| compound | space group | theory | unit-cell volume [Å³] | number of formula units Z |
|---|---|---|---|---|
| MoSe3 (molybdenum triselenide) | #182 | DFT-r2SCAN | 186.9 | 2 |